We ran r2SCAN on Na₂CuAlP₂ (Ibam) and found that its unit cell volume is 430.8 Å³ and its number of atoms in the cell is 24.

When GaAl3N4 (I-42m) is calculated with PBE, the volume of the conventional unit cell is 174.7 Å³ and the number of formula units Z is 2.

We ran r2SCAN on SrCuAs₂ (I4/mmm) and found that its unit cell volume is 346.4 Å³ and its number of formula units Z is 4.

We ran MACE-MPA-0 (machine-learned potential) on rock-salt NaCl (Fm-3m) and found that its unit cell volume (8 atoms) is 186.5 Å³ and its volume per atom is 23.31 Å³.

We ran r2SCAN on Zr₃Ge₂SiN₈ (Pm) and found that its unit cell volume (14 atoms) is 201.2 Å³ and its volume per atom is 14.37 Å³.

We ran optB86b-vdW on tetragonal KBH₄ and found that its conventional cell volume (12 atoms) is 141.1 Å³.

We ran r2SCAN on Y3Si2O8Cl (Pnma) and found that its unit cell volume (56 atoms) is 752.1 Å³.

We ran PBE on SrCo₂As₂ (I4/mmm) and found that its cell volume V (10 atoms) is 184.3 Å³ and its volume per atom is 18.43 Å³.